Calculated properties

crystal	symmetry	case	theory	result
Sc(0001)/MoSi₂N₄ monolayer junction	-	-	r2SCAN+rVV10	unrelaxed work of adhesion 0.783 J m⁻²; interlayer distance 2.32 Å; work function Φ of the contact 3.61 eV; vacuum level shift on adding the 2D layer -0.301 eV
CuBSSe	Cc	+1.6% biaxial strain in the (100) plane	HSE06 hybrid DFT	calculated electronic band gap 2.39 eV